DFT results

At the PET-OMAD-S (machine-learned potential) level, zinc-blende GeC in F-43m shows a unit cell volume (Z = 4) of 95.08 Å³ and a volume per atom of 11.89 Å³.
At the r²SCAN level, orthorhombic Ga3PAs2 in C2221 shows a unit cell volume of 524.8 Å³ and a number of formula units Z of 4.
At the PBEsol level, cubic Cs2SrCdCl6 in Fm-3m shows a unit cell volume (Z = 4) of 1261 Å³ and a volume per atom of 31.53 Å³.
At the PET-MAD-S 1.6 (machine-learned potential) level, rhombohedral InAl2P3 in R3 shows a unit cell volume (hexagonal axes, 36 atoms) of 797.8 Å³ and a volume per atom of 22.16 Å³.
At the PBE+U level, triclinic Fe3NiCr8O16 in P1 shows a unit cell volume (28 atoms) of 309.4 Å³.
At the r²SCAN level, monoclinic CaAg4W3O12 in P2/c shows a unit cell volume (Z = 2) of 529.6 Å³.
According to vdW-DF-C09, monoclinic AlBSb2 in C2/m has a unit cell volume of 723.0 Å³, a number of atoms in the cell of 32 and a volume per atom of 22.59 Å³.
According to PBE0, triclinic Ca4Pd3RhF16 in P-1 has a unit cell volume (Z = 1) of 339.6 Å³.
According to PBEsol, orthorhombic LuFeAl2 in Cmcm has a unit cell volume of 265.8 Å³, a number of formula units Z of 4 and a volume per atom of 16.61 Å³.
According to PBE+D3(BJ), trigonal PbAl2SnO6 in P-3m1 has a unit cell volume of 122.3 Å³ and a number of atoms in the cell of 10.
According to LDA, monoclinic Ba3Ag2Sn2 in C2/m has a unit cell volume (Z = 2) of 457.6 Å³.
According to PBE, monoclinic silver diphosphide (AgP2) in P21/c has a unit cell volume (12 atoms) of 231.5 Å³ and a volume per atom of 19.29 Å³.
At the PBEsol level, hexagonal Ba3Sb2P in P-62m shows a unit cell volume of 456.0 Å³ and a number of atoms in the cell of 12.
At the r²SCAN level, TiCo2Hg in Fm-3m shows a unit cell volume of 216.2 Å³, a number of atoms in the cell of 16 and a volume per atom of 13.51 Å³.
According to r²SCAN, rhombohedral Na2AgInF6 in R3 has a unit cell volume (hexagonal axes, Z = 3) of 435.6 Å³.
At the BEEF-vdW level, ScZrRuCo in P4mm shows a unit cell volume of 66.02 Å³, a number of formula units Z of 1 and a volume per atom of 16.51 Å³.
At the LDA level, Sc3ZnN in Pm-3m shows a unit cell volume of 80.15 Å³, a number of atoms in the cell of 5 and a volume per atom of 16.03 Å³.
According to MACE-MPA-0 (machine-learned potential), tetragonal MgScGa6 in P4/mmm has a unit cell volume of 144.8 Å³ and a number of atoms in the cell of 8.
At the r²SCAN level, hexagonal LaPd5 in P6/mmm shows a unit cell volume of 110.6 Å³ and a number of formula units Z of 1.
At the r²SCAN level, Cs2S in Pnma shows a unit cell volume of 488.4 Å³, a number of atoms in the cell of 12 and a volume per atom of 40.70 Å³.
At the r²SCAN level, monoclinic Hf3Ta7C6 in Pm shows a unit cell volume of 218.9 Å³ and a number of formula units Z of 1.
At the SevenNet-0+D3(BJ) (machine-learned potential) level, monoclinic Na2Cu2ZrS4 in C2/m shows a unit cell volume (18 atoms) of 314.2 Å³ and a volume per atom of 17.45 Å³.
At the r²SCAN level, β-manganese monoboride shows a unit cell volume of 66.56 Å³ and a number of atoms in the cell of 8.
According to SevenNet-0 (machine-learned potential), tetragonal Ti4CN2 in I4/mmm has a unit cell volume (14 atoms) of 154.3 Å³.